We ran MACE-MPA-0 (machine-learned potential) on orthorhombic GeNa2O4Pb (I222) and found that its conventional cell volume is 233.2 Å³, its number of formula units Z is 2 and its volume per atom is 14.58 Å³. We ran DFT-LDA on monoclinic Al3AsGaN3 (Pm) and found that its conventional cell volume (Z = 1) is 102.6 Å³. When orthorhombic ReSiTa (Ima2) is calculated with r2SCAN meta-GGA, the cell volume (Z = 12) is 535.7 Å³. When rhombohedral AlInMgO4 (R3m) is calculated with SevenNet-l3i5 (machine-learned potential), the cell volume V (hexagonal axes, 21 atoms) is 242.3 Å³. When rhombohedral Ge4SSe2Te (R3m) is calculated with SOGGA11 (remark: doubtful: it relaxed to a cell whose proportions differ from the given one's by over 8%), the volume of the unit cell (hexagonal axes) is 506.9 Å³ and the number of formula units Z is 3. When monoclinic N11Ti6V6 (C2/m) is calculated with r2SCAN meta-GGA, the unit cell volume (46 atoms) is 434.7 Å³ and the volume per atom is 9.450 Å³. When monoclinic ordered InTe0.5S0.5 (Cm) is calculated with r2SCAN+D4, the unit cell volume (8 atoms) is 250.4 Å³. We ran r2SCAN+D3(BJ)-ATM on monoclinic Cs2S4SrZn2 (C2/m) and found that its volume of the conventional unit cell (18 atoms) is 497.5 Å³. When tetragonal Br2KTl (P4/mmm) is calculated with DFT-LDA, the unit cell volume is 112.4 Å³ and the number of formula units Z is 1. We ran TPSS on orthorhombic GePt3Si2Ti3 (Imm2) and found that its unit cell volume (Z = 2) is 308.1 Å³. We ran r2SCAN meta-GGA on zinc-blende beryllium oxide and found that its unit cell volume (Z = 4) is 54.96 Å³. We ran HSE06 hybrid DFT on LuTiO3Br (C2/m) and found that its conventional cell volume is 367.0 Å³ and its number of formula units Z is 4. We ran GGA-PBEsol on Sc3Mg4Al (Immm) and found that its unit-cell volume (16 atoms) is 344.2 Å³ and its volume per atom is 21.51 Å³. We ran PET-MAD-S 1.6 (machine-learned potential) on rhombohedral GeSiSn2 (R3m) and found that its volume of the conventional unit cell (hexagonal axes) is 338.1 Å³ and its number of formula units Z is 3. When cubic Ba3MgN (Pm-3m) is calculated with optB88-vdW, the unit cell volume (5 atoms) is 182.5 Å³. We ran r2SCAN meta-GGA on MgZrIrPt (I-4m2) and found that its volume of the unit cell is 133.1 Å³ and its number of formula units Z is 2.